compound	space group	functional	electronic heat capacity coefficient γ [mJ/(mol K²)]
Co3Sr	R-3m, rhombohedral	PBEsol+DMFT	95.28